Task: estimate the r2SCAN result for MgAu5Zn6 in Immm.
Answer: absorptive part of the interband relative permittivity at 3 eV 9.1 and absorptive part of the interband relative permittivity at 5 eV 3.3

Task: estimate the r2SCAN+U result for Ca2YMoO6 in C2/m.
Answer: Y 4d orbital occupancy per atom 1.3, occupied Y 4d band centre relative to the VBM -3.94 eV, Mo 4d orbital occupancy per atom 3.5, occupied Mo 4d band centre relative to the VBM -4.80 eV, O 2p orbital occupancy per atom 5.1 and occupied O 2p band centre relative to the VBM -3.35 eV

Q: What does MACE-MPA-0 (machine-learned potential) give for Ba2LaSbO6 in C2/m?
A: The lowest Γ-point phonon frequency excluding acoustic modes (imaginary reported as negative) is 17.93 1/cm.

Q: What does r2SCAN give for CdHf3N4 in Pm-3m?
A: The ΔH_f is -1.4 eV atom⁻¹.

Task: estimate the HSE06 result for Ga4AlAs2P3 in Imm2.
Answer: calculated band gap E_g 2.1 eV

Task: estimate the HSE06 with spin-orbit coupling result for PbSnTe2 in R-3m.
Answer: minimum direct gap minus fundamental gap from HSE06 with spin-orbit coupling 0.00 eV, E_g(HSE06) − E_g(HSE06+SOC) 0.60 eV and HSE06 band gap without SOC 0.66 eV

Q: What does r2SCAN+rVV10 give for PuSnBr6 in C2/m?
A: The V/N is 34 Å3/atom.

Q: What does rMS-RPBEl give for Ga substituting for Tl in AgCuTl2Cl6 in I4/mmm (1 in 8) (remark: doubtful: it includes the strain energy of another functional's geometry)?
A: The ΔE_sub is 1.1 eV.

Q: What does r2SCAN give for atokite (Pd3Sn)?
A: The Re ε_r at 633 nm wavelength is -13 and the imaginary part of the dielectric constant at a wavelength of 633 nm is 36.

Q: What does r2SCAN give for NbVB3 in Cmcm?
A: The bulk modulus B is 292 GPa.

Q: What does r2SCAN with HSE06 band edges give for Sb on Te's site in CaZr2TeO8 in Cmmm (remark: further charges may be stable)?
A: The E_ZPL (electron capture, initial charge 0) is 3.00 eV, the Franck–Condon shift for electron capture at charge 0 is 1.34 eV, the mean phonon energy ħω for electron capture at q = 0 is 48 meV, the lower bound on the electron–phonon coupling strength (Huang–Rhys S) for electron capture at defect charge 0 is 27.6, the classical barrier height E_b for radiationless electron capture at defect charge 0 is 0.51 eV and the peak photon energy emitted if electron capture by the 0 charge state is radiative is 1.66 eV.

Q: What does r2SCAN give for La3Pd7Ga2 in I4/mmm?
A: The volume-specific absorption cross-section σ_abs/V of a small sphere in H₂O (400–700 nm) is 15 μm²/μm³ and the volume-specific absorption cross-section σ_abs/V of a small sphere in H₂O (700–1350 nm) is 6.9 μm²/μm³.

Task: estimate the HSE06 result for CsScO2 in R-3m.
Answer: calculated band gap E_g 3.6 eV

Q: What does r2SCAN give for SrAu2ZnAl in I-4m2?
A: The elastic constant C11 is 90.4 GPa, the elastic constant C12 is 60.3 GPa, the elastic constant C13 is 69.2 GPa, the elastic constant C33 is 99.9 GPa, the elastic constant C44 is 30.1 GPa and the elastic constant C66 is 13.5 GPa.

Task: estimate the r2SCAN+rVV10 result for La2AsTe in P4/mmm.
Answer: absorptive part of the interband relative permittivity at 0.5 eV 1.1, absorptive part of the interband relative permittivity at 0.75 eV 2.3, absorptive part of the interband relative permittivity at 1 eV 1.0, absorptive part of the interband relative permittivity at 1.25 eV 0.58, absorptive part of the interband relative permittivity at 1.5 eV 1.6 and absorptive part of the interband relative permittivity at 2 eV 4.6

Q: What does r2SCAN give for LuAlSi2O7 in C2?
A: The static dielectric constant ε_0 is 10.

Q: What does HSE06 give for a vacancy on the N site in a-AlN (site-to-site average) (remark: this method failed its lab check in oxides; a learned potential made the glass)?
A: The (0/−1) thermodynamic transition level above the valence band edge is 2.68 eV, the (0/−1) thermodynamic transition level below the conduction band edge is 0.83 eV, the (+3/+1) thermodynamic transition level above the valence band edge is 1.13 eV and the (+3/+1) thermodynamic transition level below the conduction band edge is 2.39 eV.

Task: estimate the PET-MAD-S 1.6 (machine-learned potential) result for Mg3Cd2HgSe6 in P3m1.
Answer: lowest Γ-point phonon frequency excluding acoustic modes (imaginary reported as negative) 23.08 1/cm, isotropic average of the lattice thermal conductivity tensor at 300 K 2.798 W/m·K, basal-plane (⊥ c) lattice thermal conductivity at T = 300 K 3.566 W/m·K, c-axis phonon thermal conductivity κ_ph at T = 300 K 1.262 W/m·K and κ_l,avg (300 K, no isotope scattering) 2.913 W/m·K

Task: estimate the r2SCAN+rVV10 result for amorphous silicon aluminum barium oxide (Si0.59Al0.24Ba0.17O1.71) (remark: a learned potential made the glass; this method failed its lab check; its conductivities tend to be low).
Answer: thermal conductivity (Allen-Feldman, 300 K) 0.752 W/m·K and thermal diffusivity (300 K) 0.418 mm²/s

Task: estimate the r2SCAN+rVV10 result for C4H12AlLi in P2_1/c.
Answer: E_hull 45 meV/atom, crystal binding energy relative to isolated atoms 3.80 eV atom⁻¹ and density ρ 0.96 g/cm³

Task: estimate the r2SCAN+U+rVV10 shifted to the HSE06 gap result for TiBrCl in Pmn2_1.
Answer: calculated offset of the absorption onset above the band gap 0.10 eV, photon energy at which the direct absorption coefficient reaches 10 μm⁻¹ 2.85 eV, 589 nm absorption coefficient due to k-conserving transitions 0.00 per μm and theoretical maximum power conversion efficiency of a 0.5 μm thick solar cell from direct absorption 6.7 %

Task: estimate the r2SCAN+rVV10 result for SrLaAsTe in R3m.
Answer: bulk/shear modulus ratio 1.59, speed of sound (longitudinal) 4.14 km s⁻¹, transverse sound velocity 2.42 km s⁻¹, Debye velocity 2.68 km s⁻¹, Debye temperature θ_D 249 K and amorphous limit of the lattice thermal conductivity 0.48 W/m·K

Task: estimate the PBEsol result for spinel CuTi2S4.
Answer: magnetic moment 0.0 μB per atom

Task: estimate the MS1 result for Sc5RuAg4 in P4/mmm.
Answer: ΔH_f -0.5 eV atom⁻¹